Simulation summary

1. SrCaMgSbAs in Cmc21: r2SCAN+rVV10 electrons per atom (filled shells, As 4p) 5.0, band centre from the valence band top (filled shells, As 4p) -1.61 eV
2. Zr4MnBi2 in I4/mcm: r²SCAN electrons per atom (filled shells, Bi 6p) 3.7, band centre from the Fermi level (filled shells, Bi 6p) -2.66 eV